Task: estimate the r2SCAN with HSE06 band edges result for the H interstitial in orthorhombic Ag2GeS4Sn (space group Pmn2_1) (in the growth that favours it most) (remark: further charges may be stable).
Answer: formation energy with Fermi level in mid gap 1.50 eV

Task: estimate the r2SCAN+SOC result for rhombohedral AcBaSbTe (space group R3m).
Answer: valence split off energy 0.66 eV, valence spin splitting 0.00 meV, conduction spin splitting 7 meV and conduction spin splitting coefficient α 0.35 eV Å